Simulation summary

With PBEsol+DMFT, we obtain for La2Pd2PSbO2 (space group P4mm) (on the lattice of La2Pd2PAsO2) a Sommerfeld constant of 6.224 mJ/(mol K²).
Calculations on monoclinic ScBi₃Ru₂O₉ (space group C2/m, No. 12) (at p = 20 GPa) with PBEsol+DMFT yield a Sommerfeld constant of 38.91 mJ/(mol K²).
With PBEsol+DMFT, we obtain for tetragonal VSb₂ (space group I4/mcm, No. 140) a Sommerfeld constant of 10.902 mJ/(mol K²).
With PBEsol+DMFT, we obtain for the (100) surface of RhAgTe4 (space group P2/m) (5.1 Å film) a Sommerfeld constant of 10.224 mJ/(mol K²).
Calculations on monoclinic HfZr₂PdNi₃P₄ (space group Pm, No. 6) with PBEsol+DMFT yield a Sommerfeld constant of 5.49 mJ/(mol K²).
Calculations on the tetragonal Mo₂IrNiGe₂ (001) surface (space group P4̄m2, No. 115) (d_slab = 6.3 Å) with PBEsol+DMFT yield a Sommerfeld constant of 50.106 mJ/(mol K²).
Calculations on tetragonal Co₂AgCu₂ (space group I4mm, No. 107) with PBEsol+DMFT yield a Sommerfeld constant of 71.20 mJ/(mol K²).
Calculations on monoclinic TiP₄ (space group C2/c, No. 15) with PBEsol+DMFT yield a Sommerfeld constant of 9.375 mJ/(mol K²).
Calculations on cubic Co₂LiSn (space group Fm3̄m, No. 225) with PBEsol+DMFT yield a Sommerfeld constant of 7.540 mJ/(mol K²).
With PBEsol+DMFT, we obtain for hexagonal NbNiAs (space group P6̄2m, No. 189) a Sommerfeld constant of 4.755 mJ/(mol K²).
Calculations on monoclinic Al₄Ni (space group C2/m, No. 12) with PBEsol+DMFT yield a Sommerfeld constant of 4.160 mJ/(mol K²).
With PBEsol+DMFT, we obtain for orthorhombic Zr₄TiTaN₆ (space group Amm2, No. 38) (biaxially strained by -1% in the (100) plane) a Sommerfeld constant of 10.16 mJ/(mol K²).